Simulation summary

formula  symmetry  method  remark  energy of formation [eV/atom]
K2Bi2O2SSe  #99  r²SCAN  doubtful: it includes the strain energy of another functional's geometry  -0.89